{"formula": "Ga2Ir2Gd", "sg": "I4/mmm", "xc": "MACE-MPA-0 (machine-learned potential)", "remark": "without LO-TO splitting", "highest zone-center phonon [cm⁻¹]": 247}
{"formula": "FeMoTa6", "sg": "I4/mmm", "xc": "DFT (r2SCAN)", "resistivity times mean free path along worst axis [×10⁻¹⁶ Ω m²]": 18.3}